{"formula": "ZrTiSn", "sg": "P4/nmm", "xc": "DFT (r2SCAN)", "electron occupation of the 5p subshell per tin atom": 3.2, "mean energy of the filled tin 5p states measured from the Fermi level [eV]": -2.71}
{"formula": "ScNi8P2", "sg": "C2/m", "xc": "DFT (r2SCAN)", "electron occupation of the 3d subshell per scandium atom": 1.9, "mean energy of the filled scandium 3d states measured from the Fermi level [eV]": -2.72, "electron occupation of the 3d subshell per nickel atom": 8.9, "mean energy of the filled nickel 3d states measured from the Fermi level [eV]": -2.17, "electron occupation of the 3p subshell per phosphorus atom": 3.8, "mean energy of the filled phosphorus 3p states measured from the Fermi level [eV]": -5.78}
{"formula": "chalcopyrite MgGeAs2", "case": "H_i", "xc": "r2SCAN with HSE06 band edges", "(+1/-1) CTL above the VBM [eV]": 1.04, "(+1/-1) CTL below the CBM [eV]": 0.47}
{"formula": "Ti2TaMoGeSi", "sg": "Pm", "case": "2 + 2 superlattice", "xc": "DFT (PBEsol)", "density of states within about 0.4 eV of the Fermi energy [states/eV per atom]": 0.687}
{"formula": "Na3CdF6", "sg": "R3", "xc": "r2SCAN+SOC", "formation energy per atom [eV atom⁻¹]": -2.47}
{"formula": "TbAgCr2O8", "sg": "I-4m2", "xc": "DFT (r2SCAN)", "formation energy per atom [eV atom⁻¹]": -2.11}
{"formula": "FeRu3Ga12", "sg": "Amm2", "case": "+3.6% biaxial strain in the (001) plane, other dimensions held", "xc": "DFT (r2SCAN)", "lowest ω_opt(Γ) (< 0 if imaginary) [cm⁻¹]": 63.09}
{"formula": "TlPr2MnTe5", "sg": "P-1", "xc": "DFT (r2SCAN)", "theoretical density [g cm⁻³]": 6.59, "signed distance to the hull of all other phases (positive above) [meV per atom]": 47, "D(E_F) [per eV per atom]": 0.04}
{"formula": "AlSb", "sg": "P42/mnm", "case": "-1% uniaxial strain along [110]", "xc": "GLLB-SC", "theoretical E_gap [eV]": 1.46, "experiment": "unstrained AlSb (phase not stated): band gap 1.6 eV (indirect, conduction minimum at X)"}
{"formula": "K2YbI4", "sg": "I4/mmm", "xc": "hybrid DFT (HSE06)", "theoretical E_gap [eV]": 3.06}
{"formula": "KSi3As3", "sg": "Pbam", "xc": "DFT (r2SCAN)", "lattice contribution to the thermal conductivity at 300 K, maximized over direction (Boltzmann equation, r2SCAN functional) [W/(m K)]": 5.94}
{"formula": "LaMg2PtAu", "sg": "I4mm", "xc": "DFT (r2SCAN)", "formation energy per atom [eV atom⁻¹]": -0.84}